First-principles data

According to r²SCAN+rVV10, inverse perovskite LiSrH3 in #221 has a unit cell volume (Z = 1) of 54.05 Å³ and a volume per atom of 10.81 Å³.

At the HSE06 level, BaCu3InS4 in Ama2 shows a unit cell volume of 769.7 Å³ and a number of formula units Z of 4.

According to PET-MAD-S 1.6 (machine-learned potential), Li2FCl in #123 has a unit cell volume of 51.51 Å³ and a number of formula units Z of 1.

At the r2SCAN level, Ba3La4O9 (barium lanthanum oxide) in #146 shows a unit cell volume (hexagonal axes) of 949.9 Å³, a number of formula units Z of 3 and a volume per atom of 19.79 Å³.

At the PBEsol level, Bi4PO4I in #12 shows a unit cell volume of 385.7 Å³, a number of atoms in the cell of 20 and a volume per atom of 19.29 Å³.

At the r²SCAN+rVV10 level, Cs2AgLaBr6 in Fm-3m shows a unit cell volume of 1484 Å³, a number of atoms in the cell of 40 and a volume per atom of 37.10 Å³.

According to mBEEF, MgCrTeO6 in #149 has a unit cell volume (Z = 1) of 97.90 Å³.

According to r2SCAN, La4Ni3Ge (lanthanum nickel germanide) in #25 has a unit cell volume (8 atoms) of 189.0 Å³.